Calculated properties

β-indium monoselenide
functional: PBE+D3(BJ)
unit cell volume (Z = 4): 233.9 Å³

MgAl2GeN4 (space group Pmn21, #31)
functional: r2SCAN
unit cell volume: 176.6 Å³
number of formula units Z: 2

Mg8Hg4Ti8O11 (magnesium mercury titanium oxide) (space group P-3m1, #164)
functional: r2SCAN
unit cell volume (Z = 1): 385.3 Å³

Pb4CdSnS6 (lead cadmium tin sulfide) (space group P2/m, #10)
functional: PET-OMat-S (machine-learned potential)
unit cell volume (12 atoms): 307.9 Å³

intermetallic NbAu2 (space group P6/mmm, #191)
functional: optB86b-vdW
unit cell volume (3 atoms): 51.51 Å³

intermetallic Y3Co7Ir2 (space group R-3m, #166)
functional: HSE06
remark: doubtful
unit cell volume (hexagonal axes, 36 atoms): 591.5 Å³
volume per atom: 16.43 Å³

Zn3Hg2Se5 (zinc mercury selenide) (space group R3m, #160)
functional: Stillinger-Weber (force field)
unit cell volume (hexagonal axes): 743.0 Å³
number of formula units Z: 3

YSc3Sb4 (yttrium scandium antimonide) (space group Cmmm, #65)
functional: PBEsol
unit cell volume: 408.5 Å³
number of atoms in the cell: 16